| compound | space group | system | theory | remark | result |
|---|---|---|---|---|---|
| SnIn₄Sb₂Se | Aem2 | - | HSE06 hybrid DFT | - | D(E) averaged from about 0.4 eV below to about 0.4 eV above E_F 0.035 states/eV per atom |
| In₃IrBa | I4mm | - | r2SCAN meta-GGA | - | worst-axis resistivity scaling figure of merit ρ_0 × λ 21.3 ×10⁻¹⁶ Ω m² |
| CuDyBaTe₃ (001) | Cmcm | terminated by half a plane of BaCuTe over Te, from the bulk band edges | r2SCAN+rVV10 | 4f levels left out | E_vac − E_CBM 3.6 eV |
| Ag (100) on top of Cu₂CdGeTe₄ (001) | - | - | r2SCAN+rVV10 | - | closest atomic contact across the interface 2.64 Å; interface dipole -0.159 eV |
| Ir₂LaP | P6₂22 | - | r2SCAN meta-GGA | - | formation energy from the elements -1.1 eV per atom |
| Mg2MnNb2O8 | C2/c | - | r2SCAN+U | without LO-TO splitting | highest Γ-point phonon frequency 847 cm-1 |
| LaOBr (001) on top of Sr₂PdO₃ (001) | - | - | r2SCAN+rVV10 | - | work per unit area to separate the interface into two free surfaces 0.357 J m-2; closest atomic contact across the interface 3.18 Å; interface dipole 0.218 eV |
| ZnBeNi | I4mm | - | r2SCAN meta-GGA | - | incompressibility 151 GPa |
| ZnLa₄GeO | Cmcm | - | r2SCAN meta-GGA | - | ε_1 at 633 nm -3.0; dielectric loss factor ε″ at 633 nm wavelength 16 |
| YPbLiS₃ | C2/m | - | r2SCAN meta-GGA | - | shortest Li–S bond length 2.54 Å; shortest Y–S bond length 2.71 Å; shortest Pb–S bond length 2.94 Å |
| AlMg₃ | Imm2 | - | r2SCAN meta-GGA | - | worst-axis resistivity scaling figure of merit ρ_0 × λ 10.3 ×10⁻¹⁶ Ω m² |
| Ni₂GdB₂C | I4/mmm | - | r2SCAN meta-GGA | - | R(450 nm) 49 %; R(550 nm) 50 %; R(633 nm) 51 %; R(650 nm) 51 % |
| ordered W₀.₂₅Mo₀.₇₅S₂ | P6̄m2 | - | r2SCAN+rVV10 and r2SCAN | - | maximum longitudinal piezoelectric coefficient e_33* 0.04 C/m²; maximum longitudinal piezoelectric strain constant 0.2 pC/N; maximum shear piezoelectric charge constant 0.5 pC/N; magnitude of the hydrostatic piezoelectric strain constant 0.0 pC/N; maximum longitudinal piezoelectric voltage coefficient 1.9 mV m/N; maximum k_t² 0.0 % |
| Mo5FeRh6 | Immm | - | r2SCAN meta-GGA | - | net spin moment 0.0 μ_B/atom |
| LaSrAsTe | R3m | - | r2SCAN+rVV10 | - | normalized first moment of the occupied As 4p projected density of states about the VBM -0.91 eV; 5s orbital population per Te atom (occupied states) 1.7; normalized first moment of the occupied Te 5s projected density of states about the VBM -10.31 eV; 5p orbital population per Te atom (occupied states) 5.0; normalized first moment of the occupied Te 5p projected density of states about the VBM -1.96 eV |
| NbRb₃O₄ | I4̄2m | under biaxial strain of +1.5% in the (100) plane | evGW0@r2SCAN | - | calculated VBM–CBM gap 5.3 eV |